Calculated properties

DFT-r2SCAN gives Al$_{5}$PAs$_{4}$ [R3m, #160] a unit cell volume (hexagonal axes) of 671.9 Å³ and a number of atoms in the cell of 30. r²SCAN+U gives tetragonal Cs2TlFeO4 [I-4, tetragonal] a unit cell volume (16 atoms) of 325.1 Å³. DFT-r2SCAN predicts that HfTi$_{2}$C [Cmmm, #65] has a unit cell volume (8 atoms) of 124.9 Å³. PET-MAD-S 1.6 (machine-learned potential) predicts that LaY5As3P3 [Cm] has a unit cell volume of 589.6 Å³ and a number of formula units Z of 2. DFT-r2SCAN gives Ca2Sn [Pnma] a unit cell volume of 382.9 Å³ and a number of formula units Z of 4. DFT-r2SCAN gives Sc$_{4}$Zr$_{2}$Nb$_{4}$GeC$_{8}$ [R-3m, #166] a unit cell volume (hexagonal axes) of 766.1 Å³ and a number of formula units Z of 3. DFT (LDA) predicts that SnTiN2Cl2 [Pmm2] has a unit cell volume of 103.3 Å³ and a number of atoms in the cell of 6. DFT-HSE06 gives Y$_{6}$P$_{3}$TeS$_{2}$ [C2/m, #12] a unit cell volume of 556.0 Å³ and a number of formula units Z of 2. DFT-r2SCAN gives Ba3Lu2UO9 [P-3m1] a unit cell volume (15 atoms) of 240.9 Å³ and a volume per atom of 16.06 Å³. DFT-r2SCAN gives PdAu$_{3}$Be$_{4}$ [R3, #146] a unit cell volume (hexagonal axes, 24 atoms) of 301.2 Å³ and a volume per atom of 12.55 Å³. PET-OMat-S (machine-learned potential) predicts that NiBiNO [P4/nmm, #129] has a unit cell volume (8 atoms) of 117.5 Å³. DFT-r2SCAN gives LuCu$_{3}$BeS$_{4}$ [Cc, #9] a unit cell volume of 617.0 Å³ and a number of atoms in the cell of 36. DFT-HSE06 gives NbO$_{2}$ [Pbca, #61] a unit cell volume of 254.4 Å³, a number of atoms in the cell of 24 and a volume per atom of 10.60 Å³. r²SCAN+rVV10 gives NaNdTe$_{2}$ [R-3m, #166] a unit cell volume (hexagonal axes) of 394.2 Å³, a number of formula units Z of 3 and a volume per atom of 32.85 Å³. PET-OMAD-S (machine-learned potential) predicts that Ca$_{2}$MgBiAs [Cmc2$_{1}$, #36] has a unit cell volume of 541.1 Å³ and a number of formula units Z of 4. MACE-MPA-0 (machine-learned potential) predicts that Ti$_{4}$AlN$_{5}$ [R-3m, #166] has a unit cell volume (hexagonal axes, Z = 3) of 281.7 Å³. DFT-PBE gives simple cubic Sb a unit cell volume (1 atom) of 29.86 Å³. DFT-r2SCAN predicts that InF3 [Pm-3m] has a unit cell volume of 71.19 Å³, a number of formula units Z of 1 and a volume per atom of 17.80 Å³. DFT-r2SCAN gives Ca2Pd7 [R-3m] a unit cell volume (hexagonal axes, 54 atoms) of 980.6 Å³. DFT-r2SCAN gives CeRhGe [Pnma, #62] a unit cell volume (Z = 4) of 233.9 Å³. PET-OMAD-S (machine-learned potential) gives LiPd$_{2}$As [Fm-3m, #225] a unit cell volume (16 atoms) of 221.0 Å³ and a volume per atom of 13.81 Å³. DFT (LDA) predicts that CaTl [R-3m, #166] has a unit cell volume (hexagonal axes, 6 atoms) of 158.8 Å³ and a volume per atom of 26.47 Å³. SevenNet-0 (machine-learned potential) predicts that IrCuAl$_{4}$ [I422, #97] has a unit cell volume (12 atoms) of 184.2 Å³ and a volume per atom of 15.35 Å³. revTPSS gives Tl2S [R3] a unit cell volume (hexagonal axes, 81 atoms) of 2347 Å³.